Simulation summary

1. Mg3Pt2AuGa3 [P-62m, #189]: r2SCAN modulus of the gallium nuclear quadrupole coupling e²Qq/h 28.9 MHz, highest pure quadrupole resonance frequency of gallium 14.6 MHz
2. (11-20) RhCo2Al4 surface [R-3m, #166], film 10.2 angstroms in thickness: HSE12 computed band-gap energy 0.00 eV
3. MnPtCu2 [I4/mmm, #139]: SevenNet-0 (machine-learned potential) (remark: without LO-TO splitting) highest Γ-point phonon frequency 199 cm-1
4. NiSnTeO6 [P-31c, #163]: r²SCAN+U energy offset ΔE to the next same-spin valence band 0.11 eV